Simulation summary

MgSc2GeO6 (P-3m1) was studied in PBEsol, where its unit-cell volume (Z = 1) equals 118.3 Å³.
Within HSE06, Co₃AuO₆ (C2/m, #12) is found to have a cell volume (20 atoms) of 210.8 Å³.
HfNi2Si2 (I4/mmm) was studied in HSE06, where its volume of the unit cell (10 atoms) equals 133.7 Å³.
Ti₄FeNi (P4/mmm, #123) was studied in r²SCAN, where its unit cell volume (6 atoms) equals 85.31 Å³.
Ag₂CuSnSe₄ (I-4, #82) was studied in MACE-MPA-0 (machine-learned potential), where its unit cell volume equals 422.4 Å³ and its number of formula units Z equals 2.
Within r²SCAN, LiBiTiSnO6 (R3) is found to have a unit cell volume (hexagonal axes, 60 atoms) of 717.0 Å³.
TaV₂C (Cmcm, #63) was studied in r²SCAN, where its unit cell volume equals 188.5 Å³ and its number of formula units Z equals 4.
TiCoPtAl (I-4m2) was studied in HSE06, where its cell volume equals 107.8 Å³ and its number of formula units Z equals 2.
Sr₆GaN (C2/m, #12) was studied in r²SCAN+rVV10, where its unit cell volume (16 atoms) equals 620.2 Å³ and its volume per atom equals 38.76 Å³.
ZrV5 (Cmmm) was studied in BEEF-vdW, where its unit cell volume equals 180.5 Å³ and its number of formula units Z equals 2.
CuAu-ordered GaInP2 (P-4m2) was studied in GFN1-xTB (tight binding), where its cell volume equals 96.25 Å³, its number of formula units Z equals 1 and its volume per atom equals 24.06 Å³.
Within r²SCAN, NaSrHfNbO₆ (F-43m, #216) is found to have a volume of the unit cell of 524.0 Å³ and a number of formula units Z of 4.
rock-salt niobium(IV) carbide (Fm-3m, #225) was studied in PET-MAD-S 1.6 (machine-learned potential), where its unit cell volume (Z = 4) equals 91.11 Å³.
Within r²SCAN+U, HfV(BO₃)₂ (R-3, #148) is found to have a volume of the unit cell (hexagonal axes) of 302.7 Å³ and a number of atoms in the cell of 30.
SrYSe₂F (P4/nmm, #129) was studied in PBEsol, where its unit cell volume (10 atoms) equals 234.9 Å³.
ZrSnO₄ (Cmmm, #65) was studied in PBE, where its unit cell volume (Z = 2) equals 153.3 Å³ and its volume per atom equals 12.78 Å³.
MnNi₄Zn₃ (R-3m, #166) was studied in r²SCAN, where its unit cell volume (hexagonal axes, Z = 3) equals 282.0 Å³.
Within PBEsol, Ag3SBr (Fmm2) is found to have a conventional cell volume of 850.6 Å³ and a number of atoms in the cell of 40.
Within r²SCAN, LiScGe (P-62m, #189) is found to have a unit-cell volume (9 atoms) of 156.9 Å³.
Within r²SCAN+rVV10, C₂₄H₄₀O₆ (P-1, #2) is found to have a volume of the conventional unit cell (70 atoms) of 576.1 Å³.
Within r²SCAN+D4, C₁₀H₁₀O₄S₂ (P-1, #2) is found to have a unit cell volume of 274.6 Å³ and a number of atoms in the cell of 26.
Within optPBE-vdW, PtPdCdIn (Pmmm, #47) is found to have a cell volume V (Z = 1) of 72.24 Å³.
BaSrCu₃O₅ (Amm2, #38) was studied in PBEsol, where its unit cell volume (Z = 2) equals 276.4 Å³.
Within r²SCAN, MnZnGa (I4mm) is found to have a unit cell volume of 87.30 Å³, a number of formula units Z of 2 and a volume per atom of 14.55 Å³.